First-principles data

formula  space group  method  median phonon energy weighted by contribution to the resistivity at 77 K [meV]
Hf₂C  Fd3̄m  r²SCAN  16
In₂IrNd  Cmcm  r²SCAN  8.9
Pt₂MgCa₂  Immm  PBEsol with spin–orbit coupling  10
In₃SbTe₂  Immm  r²SCAN  10
Rh3Pb2Se2  R-3m  PBEsol with spin–orbit coupling  7.8
CuPdRhTi  Pmmm  r²SCAN  19
La7Ni3  P63mc  r²SCAN  6.5